Simulation summary

Calculations on a promethium substitutional on zinc (Pm_{Zn}) in BeTe4Zn3 (#121) (site 2a at 0 0 0, in the growth that favours it most) with r²SCAN+rVV10 with HSE06 band edges yield an E_form at the VBM (q = +1) of 0.97 eV, an E_form at the VBM (q = 0) of 2.87 eV, an E_form at the VBM (q = -1) of 5.07 eV, an E_form at the VBM (q = -2) of 7.76 eV and an E_form at the VBM (q = -3) of 11.09 eV.
With r²SCAN with HSE06 band edges, we obtain for an aluminum substitutional on zinc (Al_{Zn}) in Cu2SSe3SnZn (#1) (in the growth that favours it most) an E_form at the VBM (q = +1) of 0.06 eV, an E_form at the VBM (q = 0) of 0.96 eV and an E_form at the VBM (q = -1) of 2.51 eV.
With r²SCAN with HSE06 band edges, we obtain for N vacancy in Sr5Ti2N6 (C2/c) (site 8f at 0.06 0.48 0.38, in the growth that favours it most) an E_form at the VBM (q = +3) of -1.27 eV, an E_form at the VBM (q = +2) of -1.44 eV, an E_form at the VBM (q = +1) of -0.25 eV and an E_form at the VBM (q = 0) of 2.15 eV.
With r²SCAN with HSE06 band edges, we obtain for a manganese substitutional on titanium (Mn_{Ti}) in sillenite Bi12O20Ti (in the growth that favours it most) an E_form at the VBM (q = +3) of -3.23 eV, an E_form at the VBM (q = +2) of -2.77 eV, an E_form at the VBM (q = +1) of -1.96 eV, an E_form at the VBM (q = -1) of 2.77 eV and an E_form at the VBM (q = -2) of 4.88 eV.
With r²SCAN with HSE06 band edges, we obtain for a nitrogen substitutional on sulfur (N_{S}) in CuGePS (#160) (in the growth that favours it most) an E_form at the VBM (q = 0) of 2.57 eV and an E_form at the VBM (q = -1) of 2.62 eV.
Calculations on a vanadium substitutional on copper in Cu2O3 (#43) (in equilibrium with the phases into which the crystal would decompose) with r²SCAN with HSE06 band edges (remark: further charges may be stable) yield an E_form at the VBM (q = +2) of -1.52 eV and an E_form at the VBM (q = +1) of -0.31 eV.
Calculations on interstitial Se in Mg3HgSe4 (P-43m) (in the growth that favours it most) with r²SCAN+rVV10 with HSE06 band edges yield an E_form at the VBM (q = -2) of 6.81 eV.
With r²SCAN with HSE06 band edges, we obtain for a silver vacancy defect (Vac_{Ag}) in AgNO3 (#161) (in equilibrium with the phases into which the crystal would decompose) (remark: further charges may be stable) an E_form at the VBM (q = 0) of 0.69 eV and an E_form at the VBM (q = -1) of 2.04 eV.
With r²SCAN with HSE06 band edges, we obtain for As on In's site in InGa7As8 (F-43m) (in the growth that favours it most) (remark: further charges may be stable) an E_form at the VBM (q = +2) of 0.02 eV and an E_form at the VBM (q = +1) of 0.45 eV.
With r²SCAN with HSE06 band edges, we obtain for Bi vacancy in Bi3In4S10 (P-1) (site 2i at 0.08 0.25 0.12, in the growth that favours it most) (remark: further charges may be stable) an E_form at the VBM (q = +3) of -0.33 eV, an E_form at the VBM (q = +2) of 0.53 eV, an E_form at the VBM (q = +1) of 0.42 eV, an E_form at the VBM (q = 0) of 1.28 eV and an E_form at the VBM (q = -1) of 1.60 eV.
With r²SCAN+rVV10 with HSE06 band edges, we obtain for Rb vacancy in RbKS (Pnma) (in the growth that favours it most) (remark: further charges may be stable) an E_form at the VBM (q = 0) of 1.00 eV and an E_form at the VBM (q = -1) of 1.93 eV.
Calculations on a chlorine substitutional on oxygen (Cl_{O}) in C4H12CaO10 (#2) (site 2i at 0.3 0.14 0.4, in equilibrium with the phases into which the crystal would decompose) with r²SCAN+rVV10 with HSE06 band edges yield an E_form at the VBM (q = +1) of -1.40 eV and an E_form at the VBM (q = -1) of 4.93 eV.
Calculations on a molybdenum substitutional on arsenic (Mo_{As}) in rooseveltite (AsBiO4) (in the growth that favours it most) with r²SCAN with HSE06 band edges yield an E_form at the VBM (q = +1) of -2.56 eV, an E_form at the VBM (q = -1) of 3.87 eV, an E_form at the VBM (q = -2) of 7.71 eV and an E_form at the VBM (q = -3) of 11.63 eV.
With r²SCAN with HSE06 band edges, we obtain for antisite copper on the mercury sublattice (Cu_{Hg}) in AlCuHg2S4 (#82) (site 2b at 0 0 0.5, in the growth that favours it most) (remark: further charges may be stable) an E_form at the VBM (q = 0) of 0.48 eV and an E_form at the VBM (q = -1) of 0.98 eV.
Calculations on an oxygen vacancy defect (Vac_{O}) in anti-K2NiF4-type Ba4OSb2 (in the growth that favours it most) with r²SCAN+rVV10 with HSE06 band edges (remark: further charges may be stable; The perfect crystal gains by a distortion that a defect or a carrier set off in another calculation, so it is probably unstable at 0 K, and these numbers are for the undistorted form) yield an E_form at the VBM (q = +2) of -1.31 eV and an E_form at the VBM (q = +1) of -1.11 eV.
Calculations on F on O's site in K4Er3ScO8 (R-3m) (site 18h at 0.16 0.84 0.56, in the growth that favours it most) with r²SCAN with HSE06 band edges (remark: further charges may be stable) yield an E_form at the VBM (q = +1) of -2.87 eV and an E_form at the VBM (q = 0) of 1.89 eV.